DFT results

We ran r2SCAN+SOC on MnFeCo2P2 (Pmc21) and found that its spin-only saturation magnetization μ₀M_s is 0.90 T.
When thallium silver chromium bromide (Tl2AgCrBr6) (P21/c) is calculated with r2SCAN+U+rVV10, the absolute value of eQV_zz/h at the chromium nucleus is 0.711 MHz and the highest nuclear quadrupole resonance frequency of chromium is 0.361 MHz.
We ran r2SCAN on copper manganese sulfide (CuMnS2) (Pmma) and found that its E_form is -0.67 eV per atom.
We ran r2SCAN+rVV10 on Na3Te2I (P63/mmc) and found that its bulk modulus B_0 is 19 GPa.